{"formula": "Sc3GaO", "sg": "Pm-3m", "xc": "r²SCAN", "volume of the unit cell [Å³]": 81.55, "number of atoms in the cell": 5, "volume per atom [Å³]": 16.31}
{"formula": "PbGeSi", "sg": "P-1", "xc": "r²SCAN", "volume of the unit cell [Å³]": 162.4, "number of atoms in the cell": 6}
{"formula": "Zn3PbSn2P6", "sg": "P-4m2", "xc": "PBE", "volume of the unit cell [Å³]": 284.0, "number of atoms in the cell": 12}
{"formula": "ReB2-type WB2", "sg": "P63/mmc", "xc": "r²SCAN", "volume of the unit cell (Z = 2) [Å³]": 57.18}
{"formula": "Zn4SeS3", "sg": "P-43m", "xc": "PET-OMAD-S (machine-learned potential)", "volume of the unit cell [Å³]": 159.8, "number of atoms in the cell": 8}
{"formula": "RuRh2", "sg": "I4/mmm", "xc": "r2SCAN+SOC", "volume of the unit cell [Å³]": 81.94, "number of atoms in the cell": 6}
{"formula": "Hf2PtAl3", "sg": "Cmmm", "xc": "TM", "volume of the unit cell (12 atoms) [Å³]": 202.8}
{"formula": "CuAu-type PtNi", "xc": "SevenNet-0 (machine-learned potential)", "volume of the unit cell [Å³]": 26.77, "number of atoms in the cell": 2}
{"formula": "ZnSc2O", "sg": "R3m", "xc": "r²SCAN", "volume of the unit cell (hexagonal axes) [Å³]": 184.8, "number of atoms in the cell": 12}
{"formula": "SrLaZn4", "sg": "P6/mmm", "xc": "r²SCAN", "volume of the unit cell [Å³]": 143.6, "number of atoms in the cell": 6}
{"formula": "La3Ag4P4O2", "sg": "I4/mmm", "xc": "r²SCAN", "volume of the unit cell (Z = 2) [Å³]": 498.4, "volume per atom [Å³]": 19.17}
{"formula": "Cs4MgZn5Te8", "sg": "P-42m", "xc": "r²SCAN", "volume of the unit cell [Å³]": 628.9, "number of atoms in the cell": 18, "volume per atom [Å³]": 34.94}
{"formula": "Hf2RuAl3", "sg": "P63/mmc", "xc": "optPBE-vdW", "volume of the unit cell [Å³]": 203.6, "number of atoms in the cell": 12, "volume per atom [Å³]": 16.97}
{"formula": "BaWSe4", "sg": "I41/amd", "xc": "PBEsol", "volume of the unit cell [Å³]": 838.8, "number of atoms in the cell": 24}
{"formula": "NaCuAs", "sg": "P63/mmc", "xc": "LDA", "volume of the unit cell [Å³]": 114.5, "number of formula units Z": 2}
{"formula": "BaYIr4", "sg": "F-43m", "xc": "r²SCAN", "volume of the unit cell [Å³]": 455.8, "number of atoms in the cell": 24}
{"formula": "AlGa3As4", "sg": "P-4m2", "xc": "PET-MAD-S 1.6 (machine-learned potential)", "volume of the unit cell [Å³]": 182.8, "number of formula units Z": 1}
{"formula": "PtPd3Ni4", "sg": "I4/mmm", "xc": "EAM (force field)", "volume of the unit cell [Å³]": 206.8, "number of formula units Z": 2}
{"formula": "Cs2PoI6", "sg": "Fm-3m", "xc": "r²SCAN", "volume of the unit cell (Z = 4) [Å³]": 1729, "volume per atom [Å³]": 48.03}
{"formula": "Cd5Be2STe6", "sg": "Cm", "xc": "PET-OMat-S+D3(BJ) (machine-learned potential)", "volume of the unit cell (Z = 2) [Å³]": 810.9}
{"formula": "Co2Ga2Sn", "sg": "P-3m1", "xc": "PET-OMat-S (machine-learned potential)", "volume of the unit cell [Å³]": 76.76, "number of formula units Z": 1}
{"formula": "fcc metallic lithium", "xc": "PBEsol", "volume of the unit cell (4 atoms) [Å³]": 80.64}
{"formula": "HfSi2N4", "sg": "I-42d", "xc": "PBE", "volume of the unit cell (28 atoms) [Å³]": 298.4, "volume per atom [Å³]": 10.66}
{"formula": "Ca2TiSiO6", "sg": "Fm-3m", "xc": "r2SCAN+D3(BJ)", "volume of the unit cell (Z = 4) [Å³]": 403.4, "volume per atom [Å³]": 10.09}